Calculations on Sc2Si3 in Fdd2 with r²SCAN yield a S_vib(50 K) of 4.0 J/(mol K), a S_vib(100 K) of 25.0 J/(mol K), a S_vib(200 K) of 77.5 J/(mol K), a S_vib(298 K) of 119.0 J/(mol K), a S_vib(600 K) of 201.0 J/(mol K) and a S_vib(1000 K) of 263.0 J/(mol K).

With r²SCAN, we obtain for Sr2GdBiO6 in P2_1/c a S_vib(50 K) of 22 J/(mol K), a S_vib(100 K) of 75 J/(mol K), a S_vib(200 K) of 176 J/(mol K), a S_vib(298 K) of 254 J/(mol K), a S_vib(600 K) of 412 J/(mol K) and a S_vib(1000 K) of 536 J/(mol K).

With r²SCAN, we obtain for TaVWRu in F-43m a formation energy relative to the convex hull of 72 meV per atom, a cohesion energy of 6.96 eV/atom, a density of states at the Fermi energy of 0.31 per eV per atom, a bare electronic specific heat coefficient γ of 2.88 mJ/(mol K²), a crystal density of 14.21 g cm⁻³ and a ΔEf with SOC of -0.227 eV/atom.

Calculations on CuFe2(AsO4)2(OH)2 in P-1 with r²SCAN+U yield a S_vib(50 K) of 17 J/(mol K), a S_vib(100 K) of 68 J/(mol K), a S_vib(200 K) of 184 J/(mol K), a S_vib(298 K) of 286 J/(mol K), a S_vib(600 K) of 517 J/(mol K) and a S_vib(1000 K) of 712 J/(mol K).